Calculated properties

When fluorite-type Sn2Pt [Fm-3m, no. 225] is calculated with GGA-PBEsol, the unit-cell volume is 268.4 Å³ and the number of formula units Z is 4.
We ran r²SCAN on Pd3AlTaSe4 [P-43m] and found that its unit-cell volume is 191.3 Å³, its number of formula units Z is 1 and its volume per atom is 21.26 Å³.
We ran r²SCAN on Zn7Be2As6 [P2_1, no. 4] and found that its unit-cell volume is 543.0 Å³ and its number of atoms in the cell is 30.
When ZnNa2PH [P2_1/m, no. 11] is calculated with GGA-PBEsol, the unit-cell volume (10 atoms) is 167.8 Å³.
When FeSeS [Pmn2_1, no. 31] is calculated with r2SCAN+rVV10, the unit-cell volume is 88.80 Å³ and the number of atoms in the cell is 6.
When In2S [P6_3/mmc, no. 194] is calculated with PET-OMat-S (machine-learned potential) (remark: doubtful: it relaxed to a cell whose proportions differ from the given one's by over 8%), the unit-cell volume is 170.8 Å³, the number of formula units Z is 2 and the volume per atom is 28.47 Å³.
When MnAgCuSiTe4 [I-4, no. 82] is calculated with GGA-PBEsol, the unit-cell volume is 443.5 Å³ and the number of formula units Z is 2.
We ran PET-MAD-S 1.6 (machine-learned potential) on GaZnTi [P6_3/mmc, no. 194] and found that its unit-cell volume (Z = 2) is 91.01 Å³.
When Al2CdGeN4 [I-42m, no. 121] is calculated with r²SCAN, the unit-cell volume (Z = 2) is 187.1 Å³ and the volume per atom is 11.69 Å³.
When Cu5MnSe4 [Imma] is calculated with r²SCAN, the unit-cell volume (40 atoms) is 739.6 Å³ and the volume per atom is 18.49 Å³.
We ran r²SCAN on InRb2CsBr3Cl [Pm, no. 6] and found that its unit-cell volume is 327.7 Å³ and its number of formula units Z is 1.
When Ga2InB2As5 [R3m, no. 160] is calculated with GGA-PBEsol, the unit-cell volume (hexagonal axes, Z = 3) is 596.9 Å³.
We ran r²SCAN on Ca4Se3 [R-3m, no. 166] and found that its unit-cell volume (hexagonal axes) is 611.6 Å³ and its number of formula units Z is 3.
We ran GGA-PBEsol on InAlSe3 [P63/mmc] and found that its unit-cell volume is 245.5 Å³, its number of formula units Z is 2 and its volume per atom is 24.55 Å³.
We ran r²SCAN on CoNiPt14 [Amm2] and found that its unit-cell volume is 478.4 Å³ and its number of formula units Z is 2.
We ran GGA-PBEsol on Al4Cu4Au3AgMn4 [P-43m, no. 215] and found that its unit-cell volume (Z = 1) is 225.9 Å³.
When Cu [Fm-3m, no. 225] is calculated with r²SCAN, the unit-cell volume (4 atoms) is 45.84 Å³.
We ran GGA-PBEsol on NiPtCo3Ru5 [P4mm, no. 99] and found that its unit-cell volume is 122.8 Å³ and its number of formula units Z is 1.
We ran r²SCAN on NiSc2 [I4/mmm, no. 139] and found that its unit-cell volume (Z = 2) is 114.5 Å³.
When In4Pd5Hf [P4/mmm, no. 123] is calculated with GGA-PBEsol, the unit-cell volume is 173.9 Å³ and the number of atoms in the cell is 10.
We ran PET-OMat-S+D3(BJ) (machine-learned potential) on MgCaSi [Pnma, no. 62] and found that its unit-cell volume (12 atoms) is 262.1 Å³.
When GaRh4La2Si3 [P-4m2, no. 115] is calculated with r²SCAN, the unit-cell volume is 177.8 Å³ and the number of formula units Z is 1.
When Ga2Co [P4/mmm, no. 123] is calculated with r²SCAN, the unit-cell volume is 43.83 Å³ and the number of formula units Z is 1.
When AgMo4Nb2Ti [C2/m, no. 12] is calculated with r²SCAN, the unit-cell volume is 261.9 Å³ and the number of formula units Z is 2.